- Ga<sub>4</sub>As<sub>3</sub>P (P-43m), vacant gallium site (Va<sub>Ga</sub>): HSE06 hybrid DFT charge-state transition level (+3/+1) referenced to the VBM 0.31 eV, charge-state transition level (+3/+1) under the CBM 1.36 eV, charge-state transition level (+1/-2) referenced to the VBM 0.65 eV, charge-state transition level (+1/-2) under the CBM 1.02 eV, charge-state transition level (-2/-3) referenced to the VBM 0.85 eV, charge-state transition level (-2/-3) under the CBM 0.82 eV
- Cu<sub>4</sub>CdZnSn<sub>2</sub>S<sub>8</sub> (P-42m), aluminum substitutional on zinc (Al<sub>Zn</sub>): DD-RSH-CAM charge-state transition level (+1/0) referenced to the VBM 1.52 eV, charge-state transition level (+1/0) under the CBM 0.01 eV
- SrSc2F8 (C2/m), S on F's site, site 4g at 0 0.26 0: r2SCAN with HSE06 band edges (remark: further charges may be stable) charge-state transition level (+3/+1) referenced to the VBM 3.06 eV, charge-state transition level (+3/+1) under the CBM 5.04 eV, charge-state transition level (+1/0) referenced to the VBM 3.60 eV, charge-state transition level (+1/0) under the CBM 4.51 eV, charge-state transition level (0/-1) referenced to the VBM 4.41 eV, charge-state transition level (0/-1) under the CBM 3.70 eV
- rhombohedral AgBiSe2 (R-3m), F on Se's site: r2SCAN with HSE06 band edges charge-state transition level (+1/0) referenced to the VBM 0.72 eV, charge-state transition level (+1/0) under the CBM 0.00 eV
- Li<sub>2</sub>SnSe<sub>3</sub> (Cc), fluorine substitutional on selenium (F<sub>Se</sub>), position 4a, x/a = 0.29, y/b = 0.42, z/c = 0.9: HSE06 hybrid DFT charge-state transition level (+1/0) referenced to the VBM 1.09 eV, charge-state transition level (+1/0) under the CBM 1.12 eV, charge-state transition level (0/-1) referenced to the VBM 1.17 eV, charge-state transition level (0/-1) under the CBM 1.04 eV
- tin disulfide (SnS<sub>2</sub>) (R-3m), phosphorus substitutional on sulfur (P<sub>S</sub>), Wyckoff 6c, x = 0, y = 0, z = 0.25: r2SCAN+rVV10 with HSE06 band edges (remark: further charges may be stable) charge-state transition level (+3/-1) referenced to the VBM 1.29 eV, charge-state transition level (+3/-1) under the CBM 0.97 eV
- HZO (HfZrO<sub>4</sub>) (Pc), aluminum–tungsten defect pair (Al<sub>Hf</sub>–W<sub>Hf</sub>), ordered mixed crystal: PBE0 (remark: some electrons of Al_Hf–W_Hf(-4) may be the host's own; Al_Hf–W_Hf(-4) may not be converged) charge-state transition level (-2/-4) referenced to the VBM 5.55 eV
- Cd<sub>3</sub>BeS<sub>4</sub> (I-42m), vacant sulfur site (Va<sub>S</sub>): HSE06 hybrid DFT charge-state transition level (+2/0) referenced to the VBM 1.33 eV, charge-state transition level (+2/0) under the CBM 1.38 eV
- GeSi<sub>7</sub> (P-43m), hydrogen in an interstitial position (H<sub>i</sub>): HSE06 hybrid DFT (remark: further charges may be stable) charge-state transition level (+1/-1) referenced to the VBM 0.68 eV, charge-state transition level (+1/-1) under the CBM 0.29 eV
- Sr<sub>4</sub>BiI<sub>5</sub> (C2/m), vacant strontium site (Va<sub>Sr</sub>), 4i site at (0.17, 0, 0.11): r2SCAN+rVV10 with HSE06 band edges (remark: further charges may be stable) charge-state transition level (-1/-2) referenced to the VBM 1.09 eV, charge-state transition level (-1/-2) under the CBM 0.90 eV
- GaAl<sub>7</sub>O<sub>12</sub> (R-3), fluorine substitutional on oxygen (F<sub>O</sub>), site (0.0, 0.16, 0.25), multiplicity 18, Wyckoff letter f: HSE06 hybrid DFT (remark: further charges may be stable) charge-state transition level (+1/-1) referenced to the VBM 6.68 eV, charge-state transition level (+1/-1) under the CBM 0.77 eV
- NaSmSe2 (R-3m), interstitial Na: r2SCAN+rVV10 with HSE06 band edges (remark: 4f levels left out) charge-state transition level (+1/0) referenced to the VBM 2.50 eV, charge-state transition level (+1/0) under the CBM 0.04 eV
- chernovite (yttrium arsenate), arsenic antisite on the yttrium site (As<sub>Y</sub>): r2SCAN with HSE06 band edges (remark: further charges may be stable) charge-state transition level (+2/+1) referenced to the VBM 0.71 eV, charge-state transition level (+2/+1) under the CBM 5.40 eV, charge-state transition level (+1/0) referenced to the VBM 1.03 eV, charge-state transition level (+1/0) under the CBM 5.08 eV
- cubic KY<sub>3</sub>F<sub>10</sub>, native yttrium interstitial (Y<sub>i</sub>): HSE06 hybrid DFT charge-state transition level (+3/+2) referenced to the VBM 6.59 eV, charge-state transition level (+3/+2) under the CBM 2.57 eV, charge-state transition level (+2/+1) referenced to the VBM 7.17 eV, charge-state transition level (+2/+1) under the CBM 1.99 eV, charge-state transition level (+1/0) referenced to the VBM 8.34 eV, charge-state transition level (+1/0) under the CBM 0.82 eV
- wurtzite GaN (P63mc), Li on Ga's site next to Zn on Ga's site: r2SCAN meta-GGA (remark: the host may rearrange around Li_Ga–Zn_Ga(0)) charge-state transition level (0/-1) referenced to the VBM 0.19 eV
- indium phosphide (InP), beryllium–beryllium defect pair (Be<sub>In</sub>–Be<sub>In</sub>): HSE06 hybrid DFT (remark: the host may rearrange around Be_In–Be_In(0)) charge-state transition level (0/-2) referenced to the VBM 0.41 eV, charge-state transition level (0/-2) under the CBM 0.94 eV
- Ba<sub>2</sub>LaSbO<sub>6</sub> (R-3), vacant barium site (Va<sub>Ba</sub>): HSE06 hybrid DFT charge-state transition level (0/-2) referenced to the VBM 0.83 eV, charge-state transition level (0/-2) under the CBM 5.02 eV
- Sc<sub>2</sub>In<sub>4</sub>O<sub>9</sub> (P-3c1), magnesium substitutional on scandium (Mg<sub>Sc</sub>): HSE06 hybrid DFT (remark: further charges may be stable) charge-state transition level (0/-1) referenced to the VBM 0.63 eV, charge-state transition level (0/-1) under the CBM 3.38 eV
- HP2-SiS2 (P21/c), interstitial H: HSE06 hybrid DFT charge-state transition level (+1/-1) referenced to the VBM 2.35 eV, charge-state transition level (+1/-1) under the CBM 1.51 eV
- Ge<sub>8</sub>Se<sub>7</sub>S (P-1), vacant germanium site (Va<sub>Ge</sub>), 2i site at (0.33, 0.73, 0.63): HSE06 hybrid DFT charge-state transition level (+2/0) referenced to the VBM 0.04 eV, charge-state transition level (+2/0) under the CBM 1.39 eV, charge-state transition level (0/-1) referenced to the VBM 0.04 eV, charge-state transition level (0/-1) under the CBM 1.39 eV, charge-state transition level (-1/-2) referenced to the VBM 0.18 eV, charge-state transition level (-1/-2) under the CBM 1.25 eV
- RbAgSe<sub>4</sub> (P2<sub>1</sub>2<sub>1</sub>2<sub>1</sub>), iodine substitutional on selenium (I<sub>Se</sub>), position 4a, x/a = 0.19, y/b = 0.86, z/c = 0.1: HSE06 hybrid DFT charge-state transition level (+1/0) referenced to the VBM 0.78 eV, charge-state transition level (+1/0) under the CBM 1.16 eV, charge-state transition level (0/-1) referenced to the VBM 1.05 eV, charge-state transition level (0/-1) under the CBM 0.90 eV
- BaZn<sub>2</sub>(AsO<sub>4</sub>)<sub>2</sub> (P2<sub>1</sub>/c), nitrogen substitutional on oxygen (N<sub>O</sub>), at (0.24, 0.08, 0.82) on a 4e lattice site: DD-RSH-CAM charge-state transition level (+1/0) referenced to the VBM 2.75 eV, charge-state transition level (+1/0) under the CBM 5.11 eV, charge-state transition level (0/-1) referenced to the VBM 4.90 eV, charge-state transition level (0/-1) under the CBM 2.95 eV
- Ag<sub>2</sub>CdGeTe<sub>2</sub>Se<sub>2</sub> (C2), vacant cadmium site (Va<sub>Cd</sub>): r2SCAN+rVV10 with HSE06 band edges charge-state transition level (0/-1) referenced to the VBM 0.05 eV, charge-state transition level (0/-1) under the CBM 0.74 eV, charge-state transition level (-1/-2) referenced to the VBM 0.33 eV, charge-state transition level (-1/-2) under the CBM 0.47 eV
- BaSr2O3 (Immm), Cl on O's site, site 4j at 0.5 0 0.18: r2SCAN with HSE06 band edges (remark: further charges may be stable) charge-state transition level (+1/0) referenced to the VBM 3.92 eV, charge-state transition level (+1/0) under the CBM 0.01 eV